Within PET-OMAD-S (machine-learned potential), rhombohedral ordered Hf0.75Ti0.25S2 (R-3m, rhombohedral) is found to have a cell volume per atom of 21.2 Å³ per atom.